Simulation summary

Ti5CrFe4 [P4/mmm] by DFT-r2SCAN -> slope of ln(magnetic moment) vs. ln(volume) 4.89, incompressibility K 184 GPa
LiCd3 [P63/mmc] by DFT-r2SCAN -> real permittivity ε′ at 633 nm -33, imaginary part of the dielectric function at 633 nm 21
ZrTiSe2Te2 [P-3m1] by optB88-vdW -> DOS within ~0.2 eV of E$_{F}$ 0.308 states/eV per atom
MnRu4Pb3 [I4/mmm], +1.6% biaxial strain in the (001) plane by PBEsol+DMFT -> largest screened d-shell local moment in the paramagnetic phase 3.895 μ_B, largest equal-time local magnetic moment of any d shell 4.011 μ_B
CsKHgBr4 [P21/m] by r²SCAN+rVV10 -> hull distance 16 meV atom⁻¹, cohesive energy (E$_{coh}$) 2.59 eV atom⁻¹, crystal density 4.45 g/cm^3, ΔE$_{f}$ with SOC -1.396 eV atom⁻¹
BiIn$_{2}$Ni$_{3}$ [P$\bar{6}$m2] by OFR2 -> DOS within ~0.4 eV of E$_{F}$ 0.514 states/eV per atom
Zn$_{2}$Ca$_{2}$Si$_{3}$ [Cmcm] by DFT-r2SCAN -> electric field gradient V$_{zz}$ at Zn -2.22 ×10²¹ V/m², electric field gradient asymmetry η at the zinc nucleus 0.90, modulus of the zinc nuclear quadrupole coupling e²Qq/h 6.54 MHz, highest-frequency Zn NQR line 1.76 MHz
U$_{2}$YCs$_{3}$Se$_{6}$ [C2/m] by r²SCAN+rVV10 shifted to the HSE06 gap -> calculated E$_{onset}$ − E$_{g}$ 0.00 eV, direct optical absorption onset E$_{onset}$ at 10 μm⁻¹ 1.32 eV, 589 nm absorption coefficient due to k-conserving transitions 13 per μm, photovoltaic efficiency limit of a 0.5 μm film from direct optical transitions 32.6 %
CuHfSi$_{2}$(111) [P4/nmm] by DFT-r2SCAN -> surface energy 1.6 J/m²
CoNiYO$_{4}$ [Pnma] by r²SCAN+U -> total magnetic moment per atom 0.0 μB/atom
C$_{10}$H$_{18}$Cl$_{4}$CuN$_{4}$ [P$\bar{1}$] by r²SCAN+rVV10 -> total magnetic moment per atom 0.0 μB/atom
L21 CrRu$_{2}$Ge by DFT-r2SCAN -> Bader volume averaged over Ru sites 15.7 Å^3, Bader volume averaged over Cr sites 9.3 Å^3, Bader volume averaged over Ge sites 12.3 Å^3
Pd$_{2}$MnTe$_{2}$ [Ibam] by DFT-r2SCAN -> total magnetic moment per atom 0.0 μB/atom
Ba$_{3}$Ga$_{2}$H$_{6}$P$_{6}$O$_{18}$ [R$\bar{3}$] by r²SCAN + SOC -> magnitude of the valence-band spin splitting 0.00 meV, spin-splitting parameter α of the valence band 0.00 eV Å, conduction-band spin splitting 0.00 meV, conduction-band spin-splitting coefficient α 0.00 eV Å
BaCaMgSb2 [Cmc21] by DFT-r2SCAN (remark: signs depend on the cell's orientation) -> SHG coefficient d$_{33}$ -32.5 pm/V, SHG coefficient d$_{31}$ -12.7 pm/V, SHG coefficient d$_{32}$ -3.77 pm/V
Mn2FeMoO6 [P1] by r²SCAN+U -> total magnetic moment per atom 0.4 μB/atom
spinel Rh$_{2}$MgO$_{4}$ [Fd$\bar{3}$m] by DFT-HSE06 -> high-frequency dielectric constant 5.08, refractive index 2.25, refractive index anisotropy (Δn) 0.000, below-gap reflectance 0.148, electronic part of the polarisability (α$_{el}$) 10.7 Å³ per formula unit
C15 Co$_{2}$Ti [Fd$\bar{3}$m] by DFT-r2SCAN -> bulk elastic modulus 178 GPa
PtZrS$_{3}$Se [Pm] by PBE0 -> optical absorption threshold at 10 per micron 2.629 eV, power reflection coefficient at 589 nm 30.41 %, refractive index at a wavelength of 589 nm 3.459, imaginary part of the refractive index at 589 nm 0.003, refractive index at a wavelength of 193 nm 2.525, imaginary part of the refractive index at 193 nm 1.787
MnNb$_{5}$ [Cmmm] by MACE-MPA-0 (machine-learned potential) -> V/N 17 Å³/atom
Y$_{4}$LaSe$_{5}$ [R$\bar{3}$m] by DFT-r2SCAN -> V/N 25 Å³/atom
amorphous As$_{0.3}$S$_{0.26}$Ge$_{0.24}$Se$_{0.2}$ by r²SCAN+rVV10 (remark: a learned potential made the glass) -> volumetric mass density 3.93 g/cm^3
SnHgAg$_{2}$Se$_{3}$S [Cm] by r²SCAN + SOC (remark: The undoped crystal's own electrons and holes change the coefficient by 10 μV/K or more up to 10¹⁸ per cm³ at 300 K, up to 10¹⁹ at 600 K and up to 10²⁰ at 900 K, and the second set's often at heavier doping and lower temperature too. Those values, of which some even have their sign reversed, hang on the gap, and on giving electrons and holes the same relaxation time. r2SCAN usually makes a gap too narrow. HSE06 gives these bands a gap of 0.57 eV) -> lowest principal conductivity over scattering time at 300 K without doping 0.081 ×10¹⁸ per Ω m s, lowest principal conductivity over scattering time at 600 K without doping 0.71 ×10¹⁸ per Ω m s, lowest principal conductivity over scattering time at 900 K without doping 1.9 ×10¹⁸ per Ω m s
vacancy-ordered double perovskite potassium hexachloropalladate by DFT-r2SCAN -> calculated bandgap energy 1.3 eV